Simulation summary

r²SCAN predicts that Sc5SnBi4 in I4/m has a volume of the unit cell of 536.9 Å³, a number of atoms in the cell of 20 and a volume per atom of 26.85 Å³. r2SCAN+D3(BJ) predicts that Li₉Bi₂Sb in No. 71 has a volume of the unit cell of 423.2 Å³ and a number of formula units Z of 2. r²SCAN predicts that La3AcH8 in Pm-3m has a unit cell volume of 187.9 Å³ and a number of atoms in the cell of 12. MS2 predicts that Bi in Im-3m has a unit cell volume (2 atoms) of 59.56 Å³. MACE-MPA-0+D3(BJ) (machine-learned potential) predicts that Li₃SbS₄ (lithium thioantimonate) in No. 215 has a unit cell volume (8 atoms) of 214.9 Å³. r²SCAN gives Fe3Ga2Si3 in P-1 a cell volume of 194.9 Å³, a number of formula units Z of 2 and a volume per atom of 12.18 Å³. GGA-PBEsol gives Sr₂CoWO₆ (strontium cobalt tungstate) in No. 225 a unit cell volume of 485.7 Å³ and a number of formula units Z of 4. HSE06 gives BaNa2GeSSe3 in P1 a conventional cell volume of 220.2 Å³, a number of atoms in the cell of 8 and a volume per atom of 27.53 Å³.